First-principles data

[BLYP] CoPtNi2Si4 (#6): unit cell volume (8 atoms) = 110.0 Å³
[HSE06] Cs4KNaAs2 (#187): unit-cell volume = 342.9 Å³, number of atoms in the cell = 8, volume per atom = 42.86 Å³
[rev-vdW-DF2] Ba2Cd2P2BrCl (#6): conventional cell volume = 240.7 Å³, number of formula units Z = 1
[r2SCAN+rVV10] Li4Y3PaTe8 (#166): conventional cell volume (hexagonal axes, Z = 3) = 1369 Å³
[LDA] Li4CuAsBrCl (#44): unit-cell volume (16 atoms) = 325.6 Å³
[PBEsol] Gd2SiWO8 (#82): conventional cell volume = 284.6 Å³, number of atoms in the cell = 24
[r2SCAN] Rb3GaO3 (C2/m): volume of the unit cell (28 atoms) = 560.0 Å³
[r2SCANh] NaBiNiWO6 (#4): conventional cell volume = 233.2 Å³, number of atoms in the cell = 20, volume per atom = 11.66 Å³
[r2SCAN] Al2SiO5 (#11): cell volume V = 175.2 Å³, number of formula units Z = 2
[AM05] AgCuNiSn (F-43m): unit cell volume (Z = 4) = 236.6 Å³
[r2SCAN] Ti3Sb4O12 (I-43d): conventional cell volume = 1277 Å³, number of formula units Z = 4
[PET-MAD-S 1.6 (machine-learned potential)] Mg3Sc (#194): volume of the conventional unit cell (8 atoms) = 183.0 Å³
[r2SCAN+rVV10] ZnIn2SeS3 (#10): unit cell volume (Z = 2) = 332.5 Å³
[PET-OMAD-S (machine-learned potential)] A15 Nb3In: volume of the conventional unit cell (Z = 2) = 145.8 Å³, volume per atom = 18.23 Å³
[LAK] TiW5 (#164): unit cell volume = 98.54 Å³, number of atoms in the cell = 6, volume per atom = 16.42 Å³
[HSE06] CaMnTeO6 (P312): unit cell volume (9 atoms) = 111.4 Å³, volume per atom = 12.38 Å³